Calculated properties

Compound & Space group & Method & Remark & Magnetic moment [μB/formula unit] \\
\hline
Co$_{8}$FeGa$_{4}$Mn$_{3}$ & #221 & LDA & another spin order may be lower & 17.16 \\
AlNb$_{5}$Sb$_{2}$ & #140 & r2SCAN+rVV10 & - & 0.00 \\
Mo$_{2}$Ni$_{3}$O$_{11}$Se & #2 & r2SCAN+U & - & 6.00 \\
CaLa2Rh4Sb3 & P-4m2 & r²SCAN & - & 0.52 \\
AlCo$_{7}$ & #225 & v2-sregTM & - & 10.78 \\
NiCr2TiO6 & R3 & SCAN0 & - & 4.0 \\
NiCo2CuAl2 & P-4m2 & LDA & another spin order may be lower & 2.90 \\
Ag$_{2}$CoF$_{4}$ & #61 & r2SCAN+U & - & 0.00 \\
SrCuGa & P213 & r²SCAN & - & 0.00 \\
B$_{6}$ReTi$_{3}$ & #38 & r²SCAN & - & 0.00 \\
EuGeS$_{4}$Zn & #70 & r²SCAN & - & 3.52 \\
CaMg$_{2}$Sb$_{2}$ & #164 & r2SCAN+rVV10 & - & 0.00 \\
Ca$_{2}$CrCu$_{2}$O$_{5}$ & #65 & r²SCAN & - & 0.00 \\
CuMo$_{3}$Ni$_{6}$ & #47 & PBE & - & 0.00 \\
Li4Mn3Ti5O16 & P1 & r2SCAN+U & the magnetic order is undecided & 5.00 \\
I$_{3}$N$_{3}$Na$_{4}$ & #166 & PBE & - & 0.00 \\